Simulation summary

Al3Pt2Ir [#139], point defect Ir_{Pt}^{×} (next to 8 Al and 4 Ir), 24-atom cell, from the pure elements; HSE06 hybrid DFT (remark: doubtful: it includes the strain energy of another functional's geometry); formation energy: 0.05 eV
PtSmGe [#59]; r2SCAN meta-GGA; mean Bader charge (Sm): 1.63 e; mean Bader charge (Pt): -1.35 e; mean Bader charge (Ge): -0.28 e
In5Zn2Y4 [#10]; r2SCAN meta-GGA; states at the Fermi level per eV per atom of its element (Y 4d): 1.05; states at the Fermi level per eV per atom of its element (Zn 3d): 0.020; states at the Fermi level per eV per atom of its element (In 5s): 0.031; states at the Fermi level per eV per atom of its element (In 5p): 0.36
(021)-oriented RuCo5Y4 surface [#5]; r2SCAN meta-GGA; surface energy: 1.42 J/m2
Zn2AuCuMg2Sc2 [#115]; r2SCAN meta-GGA; volume: 17.3 Å³/atom
Co7Fe [#123]; r2SCAN with spin–orbit coupling; magnetic anisotropy constant: -0.092 MJ/m³; spin magnetisation: 2.14 T
Zr6AgSb2 [P-62m]; r2SCAN meta-GGA; mean Bader basin volume (Zr): 18.7 Å³; mean Bader basin volume (Ag): 26.2 Å³; mean Bader basin volume (Sb): 31.4 Å³
W2Hf2N3 [#44], -1% biaxial strain in the (010) plane; DFT (PBEsol); volume: 11.6 Å³/atom